DFT results

La8Ge3SbTe4 (R-3m) by r2SCAN+rVV10 => real permittivity ε′ at 633 nm 7.1, imaginary permittivity ε″ at 633 nm 7.4
tetragonal Ir5 Sc3 Si2 (P4/mbm) by DFT (r2SCAN) => real permittivity ε′ at 633 nm 8.5, imaginary permittivity ε″ at 633 nm 15
tetragonal Au1 Ga2 Ir1 Sr1 (P4/nmm) by DFT (r2SCAN) => real permittivity ε′ at 633 nm -8.0, imaginary permittivity ε″ at 633 nm 19
monoclinic In1 Se5 Y6 (C2/m) by r2SCAN+rVV10 => real permittivity ε′ at 633 nm 0.50, imaginary permittivity ε″ at 633 nm 9.7
orthorhombic Cu1 Sn3 Y2 (Fmmm) by DFT (r2SCAN) => real permittivity ε′ at 633 nm -1.8, imaginary permittivity ε″ at 633 nm 27
orthorhombic Ag2 La1 Y2 (Cmcm) by DFT (r2SCAN) => real permittivity ε′ at 633 nm -4.8, imaginary permittivity ε″ at 633 nm 14
cubic Mn4 Mo1 Zn1 (F-43m) by DFT (r2SCAN) => real permittivity ε′ at 633 nm -1.8, imaginary permittivity ε″ at 633 nm 38
tetragonal Mg1 Ni1 Zn1 (I4mm) by DFT (r2SCAN) => real permittivity ε′ at 633 nm -0.54, imaginary permittivity ε″ at 633 nm 12
Nb2PtZn (Pmmm) by DFT (r2SCAN) => real permittivity ε′ at 633 nm -0.79, imaginary permittivity ε″ at 633 nm 23
BaSr (Cmmm) by DFT (r2SCAN) => real permittivity ε′ at 633 nm -5.2, imaginary permittivity ε″ at 633 nm 7.1
orthorhombic B1 Cr1 Ta1 (Pnma) by DFT (r2SCAN) => real permittivity ε′ at 633 nm 6.7, imaginary permittivity ε″ at 633 nm 23
tetragonal Ge1 In3 La2 Pt4 (P-4m2) by DFT (r2SCAN) => real permittivity ε′ at 633 nm -5.7, imaginary permittivity ε″ at 633 nm 14